- VMoO$_{5}$ (P4/n, tetragonal): r2SCAN+U+rVV10 (remark: without scattering by spins) lattice thermal conductivity along the a axis at 300 K from the Boltzmann transport equation with r2SCAN+U 7.14 W/m·K, lattice thermal conductivity along the b axis at 300 K (BTE, r2SCAN+U) 7.14 W/m·K, κ$_{ph}$ ∥ c (300 K, BTE, r2SCAN with Hubbard U) 2.93 W/m·K, average κ$_{L}$ at 300 K without isotope scattering (r2SCAN+U, phonon BTE) 5.79 W/m·K, lattice thermal conductivity along the most conductive direction at 300 K (BTE, r2SCAN+U) 7.14 W/m·K